{"compound": "TbCuIn", "space_group": "P-62m, No. 189", "method": "DFT (r2SCAN)", "mean Bader basin volume (Tb) [Å³]": 18.2, "mean Bader basin volume (Cu) [Å³]": 20.0, "mean Bader basin volume (In) [Å³]": 24.6}
{"compound": "NaNd2RuO6", "space_group": "P21/c, No. 14", "method": "DFT (r2SCAN)", "elastic constant (C46) [GPa]": -1.1}
{"compound": "NaTe3", "space_group": "P-3c1, No. 165", "method": "r2SCAN+rVV10", "hole mass (in the ab plane) [m_e]": 0.86, "hole mass (along c) [m_e]": 0.63}
{"compound": "TlCu2ZrF8", "space_group": "C2/m, No. 12", "method": "r2SCAN+U", "states at the Fermi level [per eV per atom]": 0.39}
{"compound": "lithium orthothioborate", "space_group": "Pnma, No. 62", "system": "S self-interstitial, under the most favorable growth conditions for the defect", "method": "r2SCAN with HSE06 band edges", "formation energy with Fermi level at valence band top (charge +2) [eV]": -0.04, "formation energy with Fermi level at valence band top (charge +1) [eV]": 0.34, "formation energy with Fermi level at valence band top (charge 0) [eV]": 0.83, "formation energy with Fermi level at valence band top (charge -1) [eV]": 4.06, "formation energy with Fermi level at valence band top (charge -2) [eV]": 6.22}
{"compound": "I-42d CuGaSe2(101) on I-42d MgGeP2(101), fit 2", "method": "r2SCAN+rVV10 with HSE06 band edges", "remark": "this method missed its lab check", "valence offset (film less substrate) [eV]": -0.07, "conduction offset (film less substrate) [eV]": -0.79}
{"compound": "LaGdO2", "space_group": "R-3m, No. 166", "method": "DFT (r2SCAN)", "states at the Fermi level per eV per atom of its element (La 5d)": 0.60, "states at the Fermi level per eV per atom of its element (La 4f)": 0.13, "states at the Fermi level per eV per atom of its element (Gd 5d)": 0.17, "states at the Fermi level per eV per atom of its element (Gd 4f)": 0.068, "states at the Fermi level per eV per atom of its element (O 2p)": 0.029}
{"compound": "gallium nitride channel with a B0.9Al0.1O1.29N0.14 dielectric", "method": "r2SCAN with hybrid band edges", "remark": "a learned potential made the glass; this method failed a lab check: barrier for electrons", "electron barrier [eV]": 4.686}
{"compound": "TaNiPt6", "space_group": "Fmmm, No. 69", "method": "DFT (r2SCAN)", "nearest neighbours (Pt–Pt) [Å]": 2.70, "nearest neighbours (Ni–Pt) [Å]": 2.74, "nearest neighbours (Ta–Pt) [Å]": 2.74}
{"compound": "film of F-43m gallium antimonide (110) on Pnma calcium titanate (100)", "method": "r2SCAN+rVV10 with HSE06 band edges", "valence offset (film less substrate) [eV]": 3.74, "conduction offset (film less substrate) [eV]": 0.428}
{"compound": "P-6m2 molybdenum monocarbide (10-10) on a P42/mnm zinc antimonate (100) substrate", "method": "r2SCAN+rVV10", "remark": "this method failed a lab check: work of separation", "work of separation [J/m²]": 2.14}
{"compound": "MgRh2Al", "space_group": "P4/mmm, No. 123", "system": "(110)-oriented surface, slab thickness = 6.4 Å", "method": "SCAN+rVV10", "remark": "doubtful: it includes the strain energy of another functional's geometry", "surface energy [J/m2]": 2.35}
{"compound": "ZnHgC4N4Se3S", "space_group": "P1, No. 1", "method": "DFT (PBEsol)", "theoretical band gap [eV]": 2.42}
{"compound": "FrCuThS3", "space_group": "Cmcm, No. 63", "method": "r2SCAN+rVV10", "volume [Å³/atom]": 28.0}
{"compound": "RuAlCl6", "space_group": "R-3m", "system": "-2% uniaxial strain along [0001]", "method": "hybrid DFT (HSE06)", "remark": "not the ground state", "largest spin moment on one atom [μB]": 0.862}
{"compound": "TaRhSi", "space_group": "P21/m", "method": "DFT (r2SCAN)", "mean Bader charge (Ta) [e]": 1.34, "mean Bader charge (Rh) [e]": -1.12, "mean Bader charge (Si) [e]": -0.22}